First-principles data

Formula, Space group, Theory, Result
MoNa2S4, #11, r²SCAN+rVV10, mean Bader charge on sodium atoms 0.88 e; mean Bader charge on molybdenum atoms 1.62 e; mean Bader charge on sulfur atoms -0.84 e
CaZrBi2, R-3m, r²SCAN+rVV10, size of the Zr NMR quadrupolar coupling CQ 11.6 MHz; highest NQR transition frequency for Zr 3.48 MHz; Vzz at the Bi nucleus -7.82 ×10²¹ V/m²; Bi quadrupolar asymmetry parameter ηQ 0.00; size of the Bi NMR quadrupolar coupling CQ 79.8 MHz; highest NQR transition frequency for Bi 13.3 MHz